Calculated properties

crystal, symmetry, method, remark, magnetic moment [μB/formula unit]
CaBe2AsP, P-3m1, r²SCAN, -, 0.00
AuY₄Te, "Pnma, orthorhombic", r²SCAN, -, 1.0
hexagonal CrH, P63/mmc, optB88-vdW, -, 0.00
NpCe₂BaN₅, "Immm, orthorhombic", r²SCAN, -, 0.00
Au₁₂MnMg₃, "P4/mmm, tetragonal", r²SCAN, -, 0.00
SiO₂, "C2/m, monoclinic", r²SCAN, -, 0.00
SiH3Br, Cmc21, rev-vdW-DF2, -, 0.00
PtBiS₃, "Pnma, orthorhombic", r²SCAN+rVV10, -, 0.00
Rh₂Ru, "I4/mmm, tetragonal", r²SCAN+rVV10, -, 0.00
Pr2Ni3Ge5, Ibam, r²SCAN, 4f moments left out, 0.00
L12 Rh₃Sc, -, r²SCAN, -, 0.00
CuAu-ordered GaAlAs2, P-4m2, HSE06+D3, -, 0.00
Ba2MoN3, Cmce, r²SCAN, -, 0.00
Al₂SiSe, "I4̄2d, tetragonal", r²SCANh, -, 0.00
Cu2Mn2Mo3O12, P212121, r²SCAN+U, -, 0.00
FePd6, R-3m, r²SCAN, the magnetic order is undecided, 4.76
CuNbCl6, R-3, r²SCAN, -, 0.00
RuLi₂Br₆, "P3̄1m, trigonal", r²SCAN+rVV10, -, 0.00
RbBrF2, C2/m, r²SCAN+rVV10, -, 0.00
RbNiCl3, P63/mmc, PBE0, other calculations of this phase find no net moment, 2.0
Al2SeS2, I41md, r²SCAN+rVV10, -, 0.00
Fe₅ZrSi₃, "P4/mmm, tetragonal", r²SCAN, -, 0.00
MoVF₆, "Fm3̄m, cubic", r²SCAN+U, -, 1.00
GaPdLi₂, "F4̄3m, cubic", r²SCAN+rVV10, -, 0.00